r²SCAN run on ZnAl5 (No. 123) finished: Zn 3d projected DOS at the Fermi level (states/eV per Zn atom) = 0.013, Al 3p projected DOS at the Fermi level (states/eV per Al atom) = 0.24
r2SCAN+U run on Ag2NiO2 (No. 166), XPS Ag 3d5/2 signal finished: Fermi-level-referenced binding energy (BE) = 367.64 eV
r²SCAN run on half-Heusler TmNiBi, at T = 300 K finished: lattice component of thermal conductivity (κ_l) = 13 W/(m K), κ_lat without phonon-isotope scattering = 13 W/(m K), κ_L at 100 nm grain size = 7.7 W/(m K), lattice heat diffusivity = 6.8 mm²/s, heat capacity at constant volume (C_v) = 1.86 MJ/(m³ K), anharmonic linewidth/frequency (heat-capacity-weighted, %) = 0.74
r2SCAN+U run on Li8CoO5F (No. 1) finished: Curie temperature (Tc) = 17 K, mean-field critical temperature = 25 K, Curie-Weiss temperature θ_CW = -5.9 K, spin-wave bandwidth = 4.6 meV
r2SCAN+rVV10 run on Cs2CuAmBr6 (No. 225) finished: Im ε_inter at ħω = 0.5 eV = 5.0, Im ε_inter at ħω = 0.75 eV = 3.5, Im ε_inter at ħω = 1 eV = 0.32, Im ε_inter at ħω = 1.25 eV = 0.13, Im ε_inter at ħω = 1.5 eV = 0.12, Im ε_inter at ħω = 2 eV = 0.08
r2SCAN with the coupling to phonons run on YSc4O (No. 63) finished: Sommerfeld coefficient γ (r2SCAN, SOC-corrected where applicable) = 17.31 mJ/(mol K²)
r²SCAN run on La2GeS5 (No. 55) finished: theoretical VBM–CBM gap = 0.0 eV
r²SCAN run on LaMn2Ge2 (No. 139) finished: average frequency weighted by the La partial VDOS = 105 cm-1, average frequency weighted by the Mn partial VDOS = 174 cm-1, average frequency weighted by the Ge partial VDOS = 162 cm-1